Calculated properties

monoclinic PtI3Cl in Cc
functional: HSE
calculated minimum direct band gap: 1.17 eV

ferruccite (NaBF4) in Cmcm
functional: r²SCAN0
calculated minimum direct band gap: 12.21 eV
ρ: 2.65 g/cm3
formation energy ΔE_cp relative to the most competing phases: -208 meV per atom
measured: density 2.47 g/cm³ (293.15 K)

tetragonal AlLiS2 in P4_12_12
functional: HSE
calculated minimum direct band gap: 5.01 eV

monoclinic ThPbO3 in C2/m, spin-unpolarized
functional: r²SCAN+rVV10
calculated minimum direct band gap: 3.18 eV